Sr2CuF8 (space group C2/m) was studied in SevenNet-l3i5 (machine-learned potential), where its unit cell volume (22 atoms) equals 345.0 Å³. KSrPrBr6 (space group P-31c) was studied in r²SCAN+rVV10, where its unit cell volume (18 atoms) equals 689.6 Å³. Within PBE, zinc-blende SiGe is found to have a unit cell volume of 175.4 Å³ and a number of formula units Z of 4. Within PBEsol, CuAlGaO4 (space group Imma) is found to have a unit cell volume of 275.8 Å³, a number of formula units Z of 4 and a volume per atom of 9.850 Å³. Within PET-OMat-S (machine-learned potential), ordered W0.6Mo0.4 (space group Fmmm) is found to have a unit cell volume of 320.5 Å³ and a number of atoms in the cell of 20. Within r2SCAN, La2Ag2SiSn (space group P3m1) is found to have a unit cell volume of 151.9 Å³, a number of atoms in the cell of 6 and a volume per atom of 25.32 Å³. LaScO3 (space group R-3c) was studied in r2SCAN, where its unit cell volume (hexagonal axes) equals 400.7 Å³, its number of formula units Z equals 6 and its volume per atom equals 13.36 Å³. Within r²SCAN+rVV10, Nb2AgTe4 (space group P3m1) is found to have a unit cell volume of 182.2 Å³ and a number of formula units Z of 1. Ge8SSe7 (space group Pm) was studied in rev-vdW-DF2, where its unit cell volume (16 atoms) equals 370.2 Å³. enargite-type Cu3PS4 was studied in optB86b-vdW, where its unit cell volume equals 276.6 Å³ and its number of atoms in the cell equals 16. BiSbTe2 (space group P3m1) was studied in vdW-DF-cx, where its unit cell volume equals 392.1 Å³ and its number of formula units Z equals 3. Ba3Nb2SnO9 (space group P-3m1) was studied in SevenNet-0 (machine-learned potential), where its unit cell volume (15 atoms) equals 219.7 Å³.